WMn₂B₄ (space group Immm) was studied in DFT (r2SCAN), where its crystal density equals 9.36 g/cm³, its cohesive energy of the solid equals 5.97 eV per atom and its DOS(EF) equals 0.297 per eV per atom.
NiIrZnIn (space group F-43m) was studied in DFT (r2SCAN), where its local magnetic moment on Ni equals 0.26 μB and its local magnetic moment on Ir equals 0.07 μB.
Within r2SCAN+D3(BJ), ordered Si₀.₅Ge₁.₅N₂O (space group P1) is found to have a mean electronic dielectric constant ε∞ of 3.655 and a static refractive index n(0) averaged over directions of 1.912.
CsAt₂ (space group I4/mmm) was studied in r2SCAN+rVV10, where its average volume per atom equals 55.3 Å^3/atom.
A V_Li center in LiCuO (space group I4/mmm) was studied in r2SCAN with HSE06 band edges, where its trap level Et − Ev (0/−1) equals 0.21 eV and its trap depth Ec − Et (0/−1) equals 2.08 eV.
Hf6O (space group R-3) was studied in DFT (r2SCAN), where its percent a-axis strain at 1% volumetric strain equals 0.34 and its percentage lattice strain Δc/c at 1% volume dilatation equals 0.32.
Cu₃Al₂ (space group R-3m) was studied in DFT (r2SCAN), where its shear modulus G equals 50.2 GPa, its Young's modulus (Y) equals 135 GPa, its Poisson ratio (ν) equals 0.34, its crystal density equals 6.45 g/cm³, its bulk modulus under hydrostatic loading equals 142 GPa and its universal anisotropy index A^U equals 12. In experiments on Cu3Al2 (δ), the Young's modulus is 174.4 GPa (nanoindentation) and the density is 6.25 g/cm³.
Within r2SCAN+U, Co₃FeO₈ (space group Cc) is found to have a saturation magnetization of 0.099 T.
The (103) surface plane of BaPt₅Ge₂ (space group Immm) was studied in DFT (r2SCAN), where its specific surface energy equals 0.91 J/m^2.
Zr₅Al (space group Cm) was studied in DFT (r2SCAN), where its Im ε_inter at ħω = 0.5 eV equals 101, its Im ε_inter at ħω = 0.75 eV equals 71, its Im ε_inter at ħω = 1 eV equals 52, its Im ε_inter at ħω = 1.25 eV equals 38, its Im ε_inter at ħω = 1.5 eV equals 31 and its Im ε_inter at ħω = 2 eV equals 23.
Cs₂LiInAs₂ (space group Ibam) was studied in r2SCAN+rVV10 shifted to the HSE06 gap, where its zero-frequency electronic refractive index equals 2.70, its electronic dielectric constant equals 7.28, its real refractive index (589 nm) equals 3.22, its optical birefringence (λ → ∞) equals 0.183, its optical anisotropy Δn (589 nm) equals 0.433 and its photon energy at which the direct absorption coefficient reaches 1 μm⁻¹ equals 1.95 eV.
Within DFT (r2SCAN), SnGe₅S₂Te₄ (space group Cm) (ε_[100] = +2%, uniaxial) is found to have an average volume per atom of 27.3 Å^3/atom.
Within hybrid DFT (HSE06), ordered MgS₀.₈Te₀.₂ (space group I-4m2) (+2.25% (001) biaxial strain) is found to have an average volume per atom of 24.8 Å^3/atom.
The (210) surface plane of pyrite-type SiN₂ (outermost layer half a layer of N, subsurface half a layer of Si, half a layer of N, half a layer of N, half a layer of Si, half a layer of N and N, from the bulk band edges) was studied in hybrid DFT (HSE06), where its surface ionization energy equals 7.11 eV.
Within DFT (r2SCAN), LiAm(CN₂)₂ (space group P2₁/m) is found to have a magnitude of the Am spin magnetic moment with spin-orbit coupling of 5.42 μB and a net spin moment μS from a spin-orbit calculation of 5.84 μB per formula unit.
La₂SiO₄(CN₂) (space group P2₁/c) (at 300 kelvin) was studied in DFT (r2SCAN), where its a-axis lattice thermal conductivity of a single 100 nm grain equals 1.3 W m-1 K-1, its lattice thermal conductivity along the b axis within a single 100 nm grain equals 1.3 W m-1 K-1 and its intragrain lattice thermal conductivity along c for a grain size of 100 nm equals 1.2 W m-1 K-1.
Y₃Pd₄In₇ (space group C2/m) was studied in DFT (r2SCAN), where its shortest Pd–In distance equals 2.66 angstrom and its shortest Y–Pd distance equals 3.16 angstrom.
Within r2SCAN+U, Li₂TiV₃O₈ (space group R-3m) is found to have a resistivity–mean free path product along the worst axis of 290 ×10⁻¹⁶ Ω m² and a current spin polarisation P of 100 %.
CeEuCo₄Si₄ (space group P4/mmm) was studied in DFT (r2SCAN), where its Im ε_inter at ħω = 3 eV equals 8.7 and its Im ε_inter at ħω = 5 eV equals 7.9.
Within r2SCAN+rVV10, TaS₂I₂ (space group P-1) is found to have a cohesive energy of the solid of 4.18 eV per atom, a crystal density of 5.77 g/cm³ and a heat of formation with spin-orbit effects included of -0.686 eV per atom.
Within DFT (r2SCAN), Hf₂MnFe (space group Fm-3m) is found to have a local magnetic moment on Hf of -0.47 μB, a local magnetic moment on Mn of 3.36 μB and a local magnetic moment on Fe of 2.22 μB.
Mg₂Rh₅GeB₂ (space group P4/mbm) was studied in DFT (r2SCAN), where its density of states at the Fermi energy equals 0.19 per eV per atom.
Within r2SCAN+rVV10, RbRhNpS3 (space group P21/m) is found to have a shortest Rh–S distance of 2.33 angstrom, a shortest Np–S distance of 2.69 angstrom and a shortest Rb–S distance of 3.34 angstrom.
Within r2SCAN+SOC, Fe5RhPt4 (space group Pmmm) is found to have a MCA constant of 0.38 MJ/m³ and an E_MCA of 0.065 meV per magnetic atom.
A Ce_Zr center in ordered Hf₀.₅Zr₀.₅O₂ (space group P2₁) (growth conditions most conducive to defect formation) was studied in r2SCAN with HSE06 band edges, where its defect formation energy at mid-gap equals 0.61 eV.
ordered BBr₁.₅I₁.₅ (space group Pm) (at 6 gigapascals) was studied in HSE06+D3, where its theoretical Eg (direct) equals 3.279 eV.
NaBa₂CuO₄ (space group P4/mmm) was studied in hybrid DFT (HSE06), where its theoretical Eg (direct) equals 2.41 eV and its theoretical band gap including spin-orbit coupling equals 2.12 eV.
BaAg2GeSe3S (space group P1) was studied in HSE06+SOC, where its intrinsic S at 600 K equals -58 μV/K and its intrinsic S at 900 K equals -42 μV/K.
Within DFT (PBEsol), ilmenite-type MnNiO3 (space group R-3) (-3% biaxial strain in the (0001) plane, other dimensions held) (remark: without LO-TO splitting) is found to have a highest optical phonon frequency at Γ of 698 1/cm.
Cmcm VB(010) on Pmmm KAuO2(010) was studied in r2SCAN+rVV10, where its minimum distance across the interface d_min equals 1.70 angstrom and its dipole potential step across the interface equals 2.59 eV.
Within DFT (r2SCAN), the (010) surface plane of Co₃Si (space group Cmcm) (film 11.0 angstroms in thickness) is found to have a net magnetization of 0.98 Bohr magnetons per atom.
TlSrVO₄ (space group P2₁2₁2₁) was studied in r2SCAN shifted to the HSE06 gap, where its zero-frequency electronic refractive index equals 2.10, its electronic dielectric constant equals 4.42, its real refractive index (589 nm) equals 2.17, its optical birefringence (λ → ∞) equals 0.015, its optical anisotropy Δn (589 nm) equals 0.016 and its Abbe's number equals 23.